Simulation summary

Calculations on n-type conduction in triclinic Zr3Lu4O12 [P-1] with HSE06+SOC yield a largest ratio of power factor to scattering time at 300 K of 6.8 ×10¹⁰ W/(m K² s), a largest ratio of power factor to scattering time at 600 K of 14 ×10¹⁰ W/(m K² s) and a largest ratio of power factor to scattering time at 900 K of 17 ×10¹⁰ W/(m K² s).

Calculations on n-type conduction in monoclinic WV2O8 [Cm] with r2SCAN+SOC yield a largest ratio of power factor to scattering time at 300 K of 11 ×10¹⁰ W/(m K² s), a largest ratio of power factor to scattering time at 600 K of 23 ×10¹⁰ W/(m K² s) and a largest ratio of power factor to scattering time at 900 K of 29 ×10¹⁰ W/(m K² s).

Calculations on electrons in Zr3Ni4Bi2Sb2 [I-42m] with r2SCAN+SOC (remark: The undoped crystal's own electrons and holes change the coefficient by 10 μV/K or more up to 10¹⁸ per cm³ at 600 K and up to 10¹⁹ at 900 K, and the second set's often at heavier doping and lower temperature too. Those values hang on the gap, and on giving electrons and holes the same relaxation time. HSE06 gives these bands a gap of 0.59 eV) yield a (PF/τ)_max (300 K, abs(S) ≥ 100 μV/K) of 13 ×10¹⁰ W/(m K² s).

With r2SCAN+SOC, we obtain for holes in trigonal PtBiSbO6 [P-31c] a largest ratio of power factor to scattering time at 300 K of 15 ×10¹⁰ W/(m K² s), a largest ratio of power factor to scattering time at 600 K of 21 ×10¹⁰ W/(m K² s) and a largest ratio of power factor to scattering time at 900 K of 24 ×10¹⁰ W/(m K² s).

Calculations on holes in trigonal Pb3Mg3TeO14P2 [P321] with HSE06+SOC yield a largest ratio of power factor to scattering time at 300 K of 7.8 ×10¹⁰ W/(m K² s), a largest ratio of power factor to scattering time at 600 K of 12 ×10¹⁰ W/(m K² s) and a largest ratio of power factor to scattering time at 900 K of 13 ×10¹⁰ W/(m K² s).

Calculations on holes in Be2Sn2As3P [C2] with r2SCAN+SOC (remark: The undoped crystal's own electrons and holes change the coefficient by 10 μV/K or more up to 10¹⁸ per cm³ at 900 K, and the second set's often at heavier doping and lower temperature too. Those values hang on the gap, and on giving electrons and holes the same relaxation time. r2SCAN usually makes a gap too narrow. HSE06 gives these bands a gap of 1.26 eV) yield a (PF/τ)_max (300 K, abs(S) ≥ 100 μV/K) of 6.6 ×10¹⁰ W/(m K² s) and a (PF/τ)_max (600 K, abs(S) ≥ 100 μV/K) of 25 ×10¹⁰ W/(m K² s).

Calculations on n-type conduction in rhombohedral RbIn3Cr2O14H6 [R-3m] with HSE06+SOC (remark: The electrons are so heavy that they may hop rather than move in bands, which the calculation assumes) yield a largest ratio of power factor to scattering time at 300 K of 10 ×10¹⁰ W/(m K² s), a largest ratio of power factor to scattering time at 600 K of 10 ×10¹⁰ W/(m K² s) and a largest ratio of power factor to scattering time at 900 K of 8.9 ×10¹⁰ W/(m K² s).

With r2SCAN+SOC, we obtain for n-type conduction in monoclinic ZnGeAsP [Cc] a largest ratio of power factor to scattering time at 300 K of 20 ×10¹⁰ W/(m K² s), a largest ratio of power factor to scattering time at 600 K of 64 ×10¹⁰ W/(m K² s) and a largest ratio of power factor to scattering time at 900 K of 110 ×10¹⁰ W/(m K² s).

With r2SCAN+SOC, we obtain for holes in cubic GeAs4Se8 [F-43m] (remark: The undoped crystal's own electrons and holes change the coefficient by 10 μV/K or more up to 10¹⁸ per cm³ at 600 K and up to 10¹⁹ at 900 K, and the second set's often at heavier doping and lower temperature too. Those values, of which some even have their sign reversed, hang on the gap, and on giving electrons and holes the same relaxation time. r2SCAN usually makes a gap too narrow. HSE06 gives these bands a gap of 0.85 eV) a largest ratio of power factor to scattering time at 300 K of 23 ×10¹⁰ W/(m K² s), a largest ratio of power factor to scattering time at 600 K of 47 ×10¹⁰ W/(m K² s) and a largest ratio of power factor to scattering time at 900 K of 66 ×10¹⁰ W/(m K² s).

Calculations on n-type conduction in trigonal ScAgBaF6 [P-31c] with r2SCAN+SOC yield a largest ratio of power factor to scattering time at 300 K of 3.3 ×10¹⁰ W/(m K² s), a largest ratio of power factor to scattering time at 600 K of 9.1 ×10¹⁰ W/(m K² s) and a largest ratio of power factor to scattering time at 900 K of 16 ×10¹⁰ W/(m K² s).

With r2SCAN+SOC, we obtain for holes in trigonal GaSiO3 [P-31m] a largest ratio of power factor to scattering time at 300 K of 7.3 ×10¹⁰ W/(m K² s), a largest ratio of power factor to scattering time at 600 K of 25 ×10¹⁰ W/(m K² s) and a largest ratio of power factor to scattering time at 900 K of 46 ×10¹⁰ W/(m K² s).

Calculations on n-type conduction in cubic Cd7HgTe8 [F-43m] with HSE06+SOC yield a largest ratio of power factor to scattering time at 300 K of 1.1 ×10¹⁰ W/(m K² s), a largest ratio of power factor to scattering time at 600 K of 3.1 ×10¹⁰ W/(m K² s) and a largest ratio of power factor to scattering time at 900 K of 5.5 ×10¹⁰ W/(m K² s).

With HSE06+SOC, we obtain for n-type conduction in monoclinic Sn2Mg2AsP3 [C2] a largest ratio of power factor to scattering time at 300 K of 21 ×10¹⁰ W/(m K² s), a largest ratio of power factor to scattering time at 600 K of 63 ×10¹⁰ W/(m K² s) and a largest ratio of power factor to scattering time at 900 K of 99 ×10¹⁰ W/(m K² s).

With r2SCAN+SOC, we obtain for n-type conduction in monoclinic CaTe2O5 [P21/c] a largest ratio of power factor to scattering time at 300 K of 4.3 ×10¹⁰ W/(m K² s), a largest ratio of power factor to scattering time at 600 K of 9.7 ×10¹⁰ W/(m K² s) and a largest ratio of power factor to scattering time at 900 K of 13 ×10¹⁰ W/(m K² s).

Calculations on holes in monoclinic BiSnSr2P [P21/m] with HSE06+SOC yield a largest ratio of power factor to scattering time at 300 K of 5.1 ×10¹⁰ W/(m K² s), a largest ratio of power factor to scattering time at 600 K of 12 ×10¹⁰ W/(m K² s) and a largest ratio of power factor to scattering time at 900 K of 19 ×10¹⁰ W/(m K² s).

With HSE06+SOC, we obtain for holes in monoclinic SnBa2SbP [P21/m] a largest ratio of power factor to scattering time at 300 K of 6.2 ×10¹⁰ W/(m K² s), a largest ratio of power factor to scattering time at 600 K of 12 ×10¹⁰ W/(m K² s) and a largest ratio of power factor to scattering time at 900 K of 16 ×10¹⁰ W/(m K² s).

Calculations on holes in orthorhombic Al2BaTe2Se2 [Cccm] with HSE06+SOC yield a largest ratio of power factor to scattering time at 300 K of 7.0 ×10¹⁰ W/(m K² s), a largest ratio of power factor to scattering time at 600 K of 16 ×10¹⁰ W/(m K² s) and a largest ratio of power factor to scattering time at 900 K of 24 ×10¹⁰ W/(m K² s).

Calculations on n-type conduction in monoclinic TiNb2O7 (titanium niobium oxide) [Cm] with HSE06+SOC yield a largest ratio of power factor to scattering time at 300 K of 5.1 ×10¹⁰ W/(m K² s), a largest ratio of power factor to scattering time at 600 K of 10 ×10¹⁰ W/(m K² s) and a largest ratio of power factor to scattering time at 900 K of 14 ×10¹⁰ W/(m K² s).

With HSE06+SOC, we obtain for holes in tetragonal SnGa2CdAs4 [I-42m] a (PF/τ)_max (300 K, abs(S) ≥ 100 μV/K) of 5.7 ×10¹⁰ W/(m K² s) and a (PF/τ)_max (600 K, abs(S) ≥ 100 μV/K) of 26 ×10¹⁰ W/(m K² s).

With HSE06+SOC, we obtain for holes in monoclinic HgAg2GeSe3S [Cm] a (PF/τ)_max (300 K, abs(S) ≥ 100 μV/K) of 11 ×10¹⁰ W/(m K² s).

Calculations on electrons in Mg2CdO3 [Cc] with HSE06+SOC yield a largest ratio of power factor to scattering time at 300 K of 2.4 ×10¹⁰ W/(m K² s), a largest ratio of power factor to scattering time at 600 K of 6.6 ×10¹⁰ W/(m K² s) and a largest ratio of power factor to scattering time at 900 K of 12 ×10¹⁰ W/(m K² s).

Calculations on holes in trigonal PdZnTeO6 [P-31c] with HSE06+SOC yield a largest ratio of power factor to scattering time at 300 K of 29 ×10¹⁰ W/(m K² s), a largest ratio of power factor to scattering time at 600 K of 42 ×10¹⁰ W/(m K² s) and a largest ratio of power factor to scattering time at 900 K of 44 ×10¹⁰ W/(m K² s).

With r2SCAN+SOC, we obtain for holes in orthorhombic Hf3O3N2 [Cmc21] a largest ratio of power factor to scattering time at 300 K of 17 ×10¹⁰ W/(m K² s), a largest ratio of power factor to scattering time at 600 K of 22 ×10¹⁰ W/(m K² s) and a largest ratio of power factor to scattering time at 900 K of 23 ×10¹⁰ W/(m K² s).

Calculations on electrons in CuInSiTe4 [I-4] with r2SCAN+SOC (remark: The undoped crystal's own electrons and holes change the coefficient by 10 μV/K or more up to 10¹⁸ per cm³ at 900 K, and the second set's often at heavier doping and lower temperature too. Those values hang on the gap, and on giving electrons and holes the same relaxation time. r2SCAN usually makes a gap too narrow. HSE06 gives these bands a gap of 1.51 eV) yield a largest ratio of power factor to scattering time at 300 K of 12 ×10¹⁰ W/(m K² s), a largest ratio of power factor to scattering time at 600 K of 36 ×10¹⁰ W/(m K² s) and a largest ratio of power factor to scattering time at 900 K of 59 ×10¹⁰ W/(m K² s).

Calculations on holes in tetragonal perovskite strontium tantalum oxynitride with HSE06+SOC yield a (PF/τ)_max (300 K, abs(S) ≥ 100 μV/K) of 10 ×10¹⁰ W/(m K² s) and a (PF/τ)_max (600 K, abs(S) ≥ 100 μV/K) of 46 ×10¹⁰ W/(m K² s).

Calculations on holes in BiCuS [P1] with r2SCAN+SOC (remark: The undoped crystal's own electrons and holes change the coefficient by 10 μV/K or more up to 10²¹ per cm³ at 300 K, up to 10²¹ at 600 K and up to 10²¹ at 900 K, and the second set's often at heavier doping and lower temperature too. Those values, of which some even have their sign reversed, hang on the overlap, and on giving electrons and holes the same relaxation time. r2SCAN can close a real gap. HSE06 gives these bands no gap) yield a largest ratio of power factor to scattering time at 300 K of 0.90 ×10¹⁰ W/(m K² s), a largest ratio of power factor to scattering time at 600 K of 3.6 ×10¹⁰ W/(m K² s) and a largest ratio of power factor to scattering time at 900 K of 5.7 ×10¹⁰ W/(m K² s).

Calculations on n-type conduction in orthorhombic Sr2PO3N [Pnma] with r2SCAN+SOC yield a (PF/τ)_max (600 K, abs(S) ≥ 100 μV/K) of 7.9 ×10¹⁰ W/(m K² s) and a (PF/τ)_max (900 K, abs(S) ≥ 100 μV/K) of 15 ×10¹⁰ W/(m K² s).

With HSE06+SOC, we obtain for electrons in BiS2 [C2/m] a (PF/τ)_max (300 K, abs(S) ≥ 100 μV/K) of 5.6 ×10¹⁰ W/(m K² s).

Calculations on holes in CsMo3S3 [P63/m] with r2SCAN+SOC (remark: The undoped crystal's own electrons and holes change the coefficient by 10 μV/K or more up to 10²⁰ per cm³ at 300 K, up to 10²⁰ at 600 K and up to 10²⁰ at 900 K, and the second set's often at heavier doping and lower temperature too. Those values, of which some even have their sign reversed, hang on the gap, and on giving electrons and holes the same relaxation time. r2SCAN usually makes a gap too narrow. HSE06 gives these bands a gap of 0.02 eV) yield a largest ratio of power factor to scattering time at 600 K of 1.2 ×10¹⁰ W/(m K² s) and a largest ratio of power factor to scattering time at 900 K of 0.26 ×10¹⁰ W/(m K² s).

With r2SCAN+SOC, we obtain for holes in monoclinic Nd(OH)2Cl (neodymium hydroxychloride) [P21/m] a largest ratio of power factor to scattering time at 300 K of 12 ×10¹⁰ W/(m K² s), a largest ratio of power factor to scattering time at 600 K of 30 ×10¹⁰ W/(m K² s) and a largest ratio of power factor to scattering time at 900 K of 41 ×10¹⁰ W/(m K² s).

Calculations on n-type conduction in monoclinic ScY3S6 [P21/m] with r2SCAN+SOC yield a largest ratio of power factor to scattering time at 300 K of 4.9 ×10¹⁰ W/(m K² s), a largest ratio of power factor to scattering time at 600 K of 10 ×10¹⁰ W/(m K² s) and a largest ratio of power factor to scattering time at 900 K of 14 ×10¹⁰ W/(m K² s).

Calculations on n-type conduction in orthorhombic Cu2SiTe2Se [Cmc21] with HSE06+SOC yield a largest ratio of power factor to scattering time at 300 K of 10 ×10¹⁰ W/(m K² s), a largest ratio of power factor to scattering time at 600 K of 27 ×10¹⁰ W/(m K² s) and a largest ratio of power factor to scattering time at 900 K of 39 ×10¹⁰ W/(m K² s).